Calculated properties

DFT (r2SCAN) gives Ca2ScVO6 (space group P21/c) a Ca RMS displacement per axis at 298 K of 0.088 angstrom, a Sc RMS displacement per axis at 298 K of 0.067 angstrom, a V RMS displacement per axis at 298 K of 0.070 angstrom and an O RMS displacement per axis at 298 K of 0.081 angstrom.
DFT (r2SCAN) gives strontium hydride chloride (space group P4/nmm, No. 129) a Sr RMS displacement per axis at 298 K of 0.097 angstrom, a H RMS displacement per axis at 298 K of 0.155 angstrom and a Cl RMS displacement per axis at 298 K of 0.113 angstrom.
DFT (r2SCAN) gives Ca3CuIrO6 (space group C2/c) a Ca RMS displacement per axis at 298 K of 0.082 angstrom, a Cu RMS displacement per axis at 298 K of 0.081 angstrom, an Ir RMS displacement per axis at 298 K of 0.058 angstrom and an O RMS displacement per axis at 298 K of 0.091 angstrom.
DFT (r2SCAN) gives InKO₆Se₂ (space group Pnma, No. 62) a K RMS displacement per axis at 298 K of 0.123 angstrom, an In RMS displacement per axis at 298 K of 0.089 angstrom, a Se RMS displacement per axis at 298 K of 0.097 angstrom and an O RMS displacement per axis at 298 K of 0.123 angstrom.
DFT (r2SCAN) predicts that perovskite-type YRh3B (space group Pm-3m) has an Y RMS displacement per axis at 298 K of 0.069 angstrom, a Rh RMS displacement per axis at 298 K of 0.067 angstrom and a B RMS displacement per axis at 298 K of 0.075 angstrom.
r2SCAN+U predicts that Ba₂FeO₅Y (space group P2₁/c, No. 14) has a Ba RMS displacement per axis at 298 K of 0.097 angstrom, an Y RMS displacement per axis at 298 K of 0.073 angstrom, a Fe RMS displacement per axis at 298 K of 0.072 angstrom and an O RMS displacement per axis at 298 K of 0.108 angstrom.
r2SCAN+rVV10 predicts that Ca₂SrTe₃ (space group Immm, No. 71) has a Sr RMS displacement per axis at 298 K of 0.106 angstrom, a Ca RMS displacement per axis at 298 K of 0.112 angstrom and a Te RMS displacement per axis at 298 K of 0.103 angstrom.
DFT (r2SCAN) predicts that ordered CuGa₀.₅Al₀.₅O₂ (space group P3̄m1, No. 164) has a Cu RMS displacement per axis at 298 K of 0.092 angstrom, a Ga RMS displacement per axis at 298 K of 0.061 angstrom, an Al RMS displacement per axis at 298 K of 0.061 angstrom and an O RMS displacement per axis at 298 K of 0.065 angstrom.